{"formula": "AgAuSnTe3", "sg": "P21/m", "xc": "r2SCAN+rVV10", "magnetic moment [μB per formula unit]": 0.00}
{"formula": "monoclinic Ge3Se2Br2", "sg": "C2/c", "xc": "r2SCAN+rVV10", "magnetic moment per formula unit [μB]": 0.00}
{"formula": "weberite-type TaLa3O7", "sg": "Cmcm", "xc": "HSE06", "magnetic moment [μB/formula unit]": 0.00}
{"formula": "rhombohedral Sc16O15", "sg": "R-3m", "xc": "r2SCAN+rVV10", "net moment per formula unit [μB]": 0.00}
{"formula": "tetragonal Pb2Ir4Y3", "sg": "I4/mmm", "xc": "r2SCAN", "net moment per formula unit [μB]": 0.00}
{"formula": "tetragonal VO2", "sg": "I4_1/amd", "xc": "RPBE", "remark": "another spin order may be lower", "magnetic moment per formula unit [μB]": 1.00}
{"formula": "orthorhombic CoMg3Si2O8", "sg": "Pmc2_1", "xc": "PBEsol", "remark": "another spin order may be lower", "total magnetic moment per formula unit [μ_B]": 3.00}
{"formula": "triclinic ZnCu16La7O32", "sg": "P1", "xc": "HSE06", "remark": "the magnetic order is undecided", "total magnetic moment [μB per formula unit]": 7.00}
{"formula": "orthorhombic PdCoSr", "sg": "Imma", "xc": "r2SCAN", "total magnetic moment [μB per formula unit]": 1.69}
{"formula": "orthorhombic WVO4", "sg": "Cmmm", "xc": "PBEsol", "remark": "not the ground state", "total magnetic moment per formula unit [μ_B]": 1.64}
{"formula": "Sr3(SeO3)2Cl2", "sg": "C2", "xc": "r2SCAN", "total magnetic moment [μB per formula unit]": 0.00}
{"formula": "rhombohedral RhTeI", "sg": "R3m", "xc": "HSE06+D3", "magnetic moment per formula unit [μB]": 0.00}